First-principles data

| compound | space group | functional | result |
|---|---|---|---|
| Sr2CaUO6 | P21/c | DFT (r2SCAN) | volume of the conventional unit cell 305.0 Å³; number of formula units Z 2 |
| calcium copper tungsten oxide (CaCuW$_2$O$_8$) | P$\bar{1}$ | r²SCAN+U | unit cell volume (12 atoms) 151.1 Å³ |
| cesium rubidium selenide (CsRbSe) | Pnma | r²SCAN+rVV10 | cell volume 480.8 Å³; number of formula units Z 4; volume per atom 40.07 Å³ |
| cesium silver tantalum sulfide (Cs$_2$AgTaS$_4$) | Fddd | DFT-PBE | unit cell volume (Z = 8) 2189 Å³; volume per atom 34.20 Å³ |